Calculated properties

half-Heusler MgCuSb (space group F-43m) (+0.75% biaxial strain in the (001) plane) was studied in GGA-PBEsol, where its lowest optical phonon frequency at Γ (imaginary shown as negative) equals 161.7 cm^-1. δ-titanium mononitride (ε_[111] = +2.4%, uniaxial) was studied in MEAM (force field), where its lowest optical phonon frequency at Γ (imaginary shown as negative) equals 533.3 cm^-1. W2AlN (space group P63/mmc, hexagonal) was studied in PET-OMAD-S (machine-learned potential), where its lowest optical phonon frequency at Γ (imaginary shown as negative) equals 38.13 cm^-1. Within MACE-MPA-0 (machine-learned potential), TaTiNbN3 (space group I4mm, tetragonal) is found to have a lowest optical phonon frequency at Γ (imaginary shown as negative) of 89.68 cm^-1.